{"formula": "lanthanum tin oxide (La2Sn2O7)", "sg": "Fd-3m", "xc": "r²SCAN", "specific heat at 300 K [J/(g K)]": 0.354}